{"compound": "Zn3Sb2", "space_group": "C2/m", "system": "+2.4% biaxial strain in the (010) plane, other dimensions held", "method": "r²SCAN", "energy relative to the unstrained cell [meV/atom]": 7.918, "mean in-plane stress, positive in tension [GPa]": 2.081}
{"compound": "(001)-oriented Cs2KCoF6 surface", "space_group": "Immm", "system": "KCoF4 termination above F, from the bulk band edges", "method": "r2SCAN+U", "surface electron affinity [eV]": 4.58}
{"compound": "chalcopyrite AgAlS2", "space_group": "I-42d", "system": "Cr(Al) center", "method": "r2SCAN with HSE06 band edges", "unpaired electrons (charge +1)": 2, "unpaired electrons (charge 0)": 3, "unpaired electrons (charge -1)": 4}
{"compound": "VO2", "system": "(110)-oriented slab, approximately 13 Å thick", "method": "HSE06", "largest spin moment on one atom [μB]": 1.157}
{"compound": "CsLi2Sb", "space_group": "R-3m", "method": "MACE-MPA-0+D3(BJ) (machine-learned potential)", "lowest optical phonon at the zone centre (negative if imaginary) [cm⁻¹]": 35.50}
{"compound": "Ba12MgAu6", "space_group": "Im-3", "method": "r²SCAN", "mean Bader basin volume (Ba) [Å³]": 39.4, "mean Bader basin volume (Mg) [Å³]": 74.4, "mean Bader basin volume (Au) [Å³]": 42.7}
{"compound": "Li2SnSe3", "space_group": "Cc", "method": "r2SCAN+rVV10", "bulk over shear modulus": 2.42, "longitudinal sound speed [km/s]": 3.39, "transverse sound speed [km/s]": 1.75, "mean sound speed [km/s]": 1.96, "Debye temperature [K]": 199, "minimum lattice thermal conductivity [W/(m K)]": 0.45}
{"compound": "ScNbGaC", "space_group": "P-6m2", "method": "r²SCAN", "electrons per atom (filled shells, Ga 4p)": 2.2, "band centre from the Fermi level (filled shells, Ga 4p) [eV]": -2.13, "electrons per atom (filled shells, C 2p)": 3.3, "band centre from the Fermi level (filled shells, C 2p) [eV]": -3.28}
{"compound": "Nb5W2Mo5", "space_group": "C2/m", "method": "r²SCAN", "field gradient Vzz (W) [×10²¹ V/m²]": 3.01, "field gradient's asymmetry (W)": 0.03}
{"compound": "AgGeTe2", "space_group": "Pmn21", "method": "r2SCAN+rVV10", "plasma frequency [eV]": 2.97, "rms Fermi velocity [×10⁵ m/s]": 4.56, "resistivity times mean free path [×10⁻¹⁶ Ω m²]": 31.0, "lowest plasma frequency [eV]": 0.79, "highest plasma frequency [eV]": 4.76, "resistivity times mean free path along best axis [×10⁻¹⁶ Ω m²]": 14.2}
{"compound": "CsKPuBr6", "space_group": "P-31c", "method": "r2SCAN+rVV10", "hole mass (in the ab plane) [m_e]": 11, "hole mass (along c) [m_e]": 3.6}
{"compound": "InMoO4F", "space_group": "C2/m", "system": "-1.5% uniaxial strain parallel to [001]", "method": "r²SCAN", "static dielectric constant": 6.0}